Sn$_3$GaHf$_5$ (P6$_3$/mcm) by r²SCAN => rigidity modulus 78 GPa, tensile modulus 194 GPa
Sr$_3$AsO (Cmcm) by r2SCAN+rVV10 => average atomic basin volume of strontium from Bader analysis 22.7 Å3, average atomic basin volume of arsenic from Bader analysis 48.2 Å3, average atomic basin volume of oxygen from Bader analysis 18.0 Å3
PtCu$_2$Ho$_2$Ba$_3$O$_{10}$ (C2/m), evaluated at temperature T = 600 K by r²SCAN => a-axis lattice thermal conductivity of a single 100 nm grain 1.7 W/m-K, phonon thermal conductivity in the b direction inside one 100 nm grain 1.9 W/m-K, intragranular κ$_{lat}$ along the c axis (grain size 100 nm) 1.7 W/m-K
ordered Hg$_{0.2}$Mg$_{0.8}$Se$_{0.8}$Te$_{0.2}$ (Imm2) by PET-OMAD-S (machine-learned potential) => cell volume per atom 28.0 A^3/atom